{"formula": "Na5H29I2O24", "sg": "P-1, no. 2", "xc": "r²SCAN+rVV10", "bulk/shear modulus ratio": 2.65, "longitudinal sound velocity [km/s]": 3.92, "transverse sound velocity [km/s]": 1.96, "Debye velocity [km/s]": 2.20, "Debye temp. [K]": 311, "minimal lattice thermal conductivity (k_min) [W/mK]": 0.98}
{"formula": "Au2CuGa", "sg": "Fm-3m", "xc": "r2SCAN", "remark": "metallic, and in good metals electrons carry most of the heat", "bulk/shear modulus ratio": 8.86, "longitudinal sound velocity [km/s]": 3.40, "transverse sound velocity [km/s]": 1.06, "Debye velocity [km/s]": 1.21, "Debye temp. [K]": 145, "minimal lattice thermal conductivity (k_min) [W/mK]": 0.50}